crystal; symmetry; theory; vibrational entropy S_vib at T = 50 K [J/(mol K)]; vibrational entropy S_vib at T = 100 K [J/(mol K)]; vibrational entropy S_vib at T = 200 K [J/(mol K)]; vibrational entropy S_vib at T = 298 K [J/(mol K)]; vibrational entropy S_vib at T = 600 K [J/(mol K)]; vibrational entropy S_vib at T = 1000 K [J/(mol K)]; measured
β-K2SO4; -; r2SCAN; 19.6; 62.3; 127.4; 173.6; 272.3; 354.9; standard entropy = 175.7 J/(mol K) (arcanite, orthorhombic, 298 K)
Ba2HfSnO6; Fm-3m, #225; r2SCAN; 19; 69; 166; 242; 398; 521; -
Nd2Cu(SO4)2(TeO3)2; P-1, #2; r2SCAN; 40; 128; 296; 430; 727; 974; -
Ba2Cu2O3; C2/m, #12; r2SCAN; 33.6; 89.6; 173.6; 231.7; 344.4; 431.2; -
LiCrSnS4; Imma; r2SCAN; 11.9; 43.4; 116.2; 173.6; 287.0; 374.5; -
ordered Mg0.5Cd0.5Se; P-4m2, #115; r²SCAN+rVV10; 12.6; 30.0; 57.0; 75.2; 108.8; 134.2; -
Ag2BeSnSe4; I-42m; r²SCAN+rVV10; 63.2; 136.8; 244.0; 316.0; 449.6; 550.4; -
YScSi2O7; C2; r2SCAN; 8; 35; 106; 170; 321; 450; -